When AlInSrTe4 (P4/nbm, #125) is calculated with PBEsol, the volume of the conventional unit cell (Z = 2) is 473.0 Å³ and the volume per atom is 33.79 Å³.
When CaO6PbTi2 (I-42m, #121) is calculated with PBE+U, the conventional cell volume is 243.9 Å³ and the number of formula units Z is 2.
When O8Ti3V (Immm, #71) is calculated with HSE06, the cell volume is 243.3 Å³ and the number of formula units Z is 2.
When CaSnZr2O6 (P4/mmm) is calculated with r2SCAN, the conventional cell volume (Z = 1) is 140.7 Å³ and the volume per atom is 14.07 Å³.
When LiAgS (Cmme) is calculated with SCAN, the cell volume (Z = 4) is 226.9 Å³.
When Al2GaTe3 (C2/m, #12) is calculated with r2SCAN+D3(BJ), the unit cell volume is 750.0 Å³, the number of formula units Z is 4 and the volume per atom is 31.25 Å³.
We ran revPBE on AlPdZn2 (F-43m, #216) and found that its unit-cell volume is 239.3 Å³ and its number of atoms in the cell is 16.
We ran r2SCAN on F6MgSn2 (P-1, #2) and found that its volume of the unit cell is 361.6 Å³ and its number of formula units Z is 2.